{"formula": "Ti8PdSi2Bi4", "sg": "I-42m", "xc": "r2SCAN meta-GGA", "electrons per atom (filled shells, Ti 3d)": 3.0, "band centre from the Fermi level (filled shells, Ti 3d) [eV]": -1.55, "electrons per atom (filled shells, Pd 4d)": 9.4, "band centre from the Fermi level (filled shells, Pd 4d) [eV]": -3.10, "electrons per atom (filled shells, Si 3p)": 3.1, "band centre from the Fermi level (filled shells, Si 3p) [eV]": -3.75}
{"formula": "BiSe2", "sg": "C2/m", "xc": "r2SCAN+rVV10", "volume [Å³/atom]": 29.4}
{"formula": "strontium orthogermanate", "sg": "P21/c", "xc": "r2SCAN meta-GGA", "shortest distance from Sr to another atom [Å]": 2.378}
{"formula": "anatase titanium dioxide", "sg": "I41/amd", "xc": "r2SCAN meta-GGA", "electrons per atom (filled shells, Ti 3d)": 1.9, "band centre from the valence band top (filled shells, Ti 3d) [eV]": -3.28, "electrons per atom (filled shells, O 2p)": 4.9, "band centre from the valence band top (filled shells, O 2p) [eV]": -2.36}
{"formula": "Ba8Mn8O21", "sg": "Pm", "xc": "r2SCAN+U", "hole mass (at 8° from a) [m_e]": 2.1, "hole mass (at 8° from the normal to the ab plane) [m_e]": 9.4}
{"formula": "magnesium rhodium phosphide MgRh2P2", "sg": "I4/mmm", "xc": "r2SCAN meta-GGA", "absorption of a small sphere in water (400 to 700 nm) [μm²/μm³]": 16, "absorption of a small sphere in water (700 to 1350 nm) [μm²/μm³]": 5.7}
{"formula": "titanium tungsten molybdenum silicide TiW2MoSi8", "sg": "Cmmm", "xc": "HSE06 hybrid DFT", "density of states within about 0.4 eV of the Fermi level [states/eV per atom]": 0.187}
{"formula": "As2Ba2Mn2O", "sg": "C2/m", "case": "at 300 K", "xc": "r2SCAN meta-GGA", "lattice thermal conductivity within one 100 nm grain (a) [W/(m K)]": 2.8, "lattice thermal conductivity within one 100 nm grain (b) [W/(m K)]": 2.7, "lattice thermal conductivity within one 100 nm grain (c) [W/(m K)]": 2.0}
{"formula": "titanium nitride Ti7N6", "sg": "R-3", "xc": "r2SCAN meta-GGA", "formation energy [eV/atom]": -1.87}
{"formula": "Mg-Pd-Al compound Mg4PdAl", "sg": "I422", "xc": "PET-OMAD-S (machine-learned potential)", "bulk modulus [GPa]": 58}
{"formula": "CuMgO2", "sg": "I41/amd", "xc": "r2SCAN meta-GGA", "formation energy [eV/atom]": -1.80}
{"formula": "scandium iridium arsenide Sc6IrAs2", "sg": "P-62m", "xc": "r2SCAN meta-GGA", "states at the Fermi level per eV per atom of its element (Sc 3d)": 0.61, "states at the Fermi level per eV per atom of its element (Ir 5d)": 0.19, "states at the Fermi level per eV per atom of its element (As 4s)": 0.006, "states at the Fermi level per eV per atom of its element (As 4p)": 0.050}
{"formula": "magnesium titanium boride MgTi2B6", "sg": "P6/mmm", "xc": "DFT-LDA", "density of states within about 0.2 eV of the Fermi level [states/eV per atom]": 0.197}
{"formula": "Mg-Co-Pd compound MgCoPd6", "sg": "P4/mmm", "xc": "r2SCAN meta-GGA", "plasma frequency [eV]": 5.37, "rms Fermi velocity [×10⁵ m/s]": 3.94, "resistivity times mean free path [×10⁻¹⁶ Ω m²]": 8.58, "lowest plasma frequency [eV]": 4.78, "highest plasma frequency [eV]": 5.64, "resistivity times mean free path along best axis [×10⁻¹⁶ Ω m²]": 7.75}
{"formula": "scandium zirconium nitride ScZr4N", "sg": "C2/c", "case": "(1 1 0) surface", "xc": "r2SCAN meta-GGA", "work function [eV]": 3.04}
{"formula": "Hg3Tl6SeS2", "sg": "C2/m", "xc": "r2SCAN+rVV10", "electrons per atom (filled shells, Hg 5d)": 9.9, "band centre from the Fermi level (filled shells, Hg 5d) [eV]": -7.15, "electrons per atom (filled shells, Tl 6s)": 1.8, "band centre from the Fermi level (filled shells, Tl 6s) [eV]": -5.39, "electrons per atom (filled shells, Tl 6p)": 1.3, "electrons per atom (filled shells, Se 4p)": 4.4}
{"formula": "wurtzite-stannite Ag2GeS4Zn", "xc": "r2SCAN meta-GGA", "energy above hull [meV/atom]": 13, "cohesive energy [eV/atom]": 3.34, "density [g/cm³]": 4.66, "observed": "Ag2GeS4Zn (tetragonal): density = 4.6799 g/cm³ (calculated from X-ray cell)"}
{"formula": "W2N3", "sg": "Cm", "xc": "r2SCAN meta-GGA", "magnetic moment [μB/atom]": 0.00}
{"formula": "B-type pentoxide-structured Ta2O5(100)–Ru(0001) interface", "xc": "r2SCAN+rVV10 with HSE06 band edges", "electron barrier [eV]": 1.16}
{"formula": "Rb-K-Bi compound Rb2KBi", "sg": "P63/mmc", "xc": "r2SCAN+rVV10", "hole mass (in the ab plane) [m_e]": 3.0, "hole mass (along c) [m_e]": 2.9}
{"formula": "AgCa2IO6", "sg": "R3", "case": "+4.5% uniaxial strain along [1-100], other dimensions held", "xc": "r2SCAN meta-GGA", "lowest optical phonon at the zone centre (negative if imaginary) [cm⁻¹]": 53.86, "mean electronic relative permittivity": 3.541, "long-wavelength refractive index (mean over directions)": 1.882}
{"formula": "Mg3Hg2Se5", "sg": "R3m", "xc": "DFT (PBEsol)", "formation energy [eV/atom]": -0.80}
{"formula": "scandium aluminate", "sg": "R-3", "xc": "r2SCAN meta-GGA", "bulk over shear modulus": 2.04, "longitudinal sound speed [km/s]": 9.50, "transverse sound speed [km/s]": 5.18, "mean sound speed [km/s]": 5.77, "Debye temperature [K]": 797, "minimum lattice thermal conductivity [W/(m K)]": 2.4, "observed": "ScAlO3 (perovskite, Pnma): longitudinal speed of sound = 10.08 km/s (isotropic aggregate value), transverse speed of sound = 5.72 km/s (isotropic aggregate)"}
{"formula": "La3AlGe", "sg": "C2/m", "xc": "r2SCAN meta-GGA", "volume [Å³/atom]": 30.5}